Calculated properties

[DD-r²SCANH with spin-orbit coupling] rutile-type ZrO2: computed band gap Eg = 6.03 eV; vs experiment: ZrO2 (phase not stated): band gap 5.8 eV (gate oxide)
[r²SCAN+rVV10] B13C2(01-15)/TiAlN2(001) [rock salt (100)] junction: interfacial work of separation = 3.05 J/m², smallest cross-interface atomic separation = 1.54 Å, work function difference (film minus the substrate) = 3.15 eV
[r²SCAN+rVV10] sodium silver calcium chloride (NaAgCaCl4) in #74: Vzz(Na) = 0.35 ×10²¹ V/m², Na-site field-gradient asymmetry parameter = 0.37, Na quadrupolar coupling magnitude = 0.882 MHz, highest Na NQR frequency = 0.451 MHz, Vzz(Ag) = -3.75 ×10²¹ V/m², Ag-site field-gradient asymmetry parameter = 0.63
[r2SCAN] barium copper zinc arsenide (BaCu2Zn2As3) in #63: Vzz(Ba) = 0.87 ×10²¹ V/m², Ba-site field-gradient asymmetry parameter = 0.43, Ba quadrupolar coupling magnitude = 4.94 MHz, highest Ba NQR frequency = 2.54 MHz, Vzz(Cu) = 1.44 ×10²¹ V/m², Cu-site field-gradient asymmetry parameter = 0.81
[r²SCAN with HSE06 band edges] CdGaPS in #160, lithium substitutional on cadmium (Li_Cd), at the chemical potential limit most favorable to the defect (remark: further charges may be stable): formation energy in the 0 charge state with the Fermi level at the valence band maximum = 1.10 eV, formation energy in the -1 charge state with the Fermi level at the valence band maximum = 1.48 eV
[PET-OMat-S (machine-learned potential)] tin germanide (SnGe11) in #21, (010) in-plane biaxial strain of -1%: strain energy = 1.561 meV atom⁻¹, mean in-plane stress σ∥ (positive = tensile) = -1.004 GPa
[r2SCAN] Ba2CuGe2O7 in P-421m: mean Ba Bader volume = 25.3 Å³, mean Cu Bader volume = 12.3 Å³, mean Ge Bader volume = 8.3 Å³, mean O Bader volume = 16.5 Å³
[r²SCAN+rVV10] BaMgCdBr6 in P-31c: mh (∥ ab) = 4.4 m_e, m*h,∥c = 13 m_e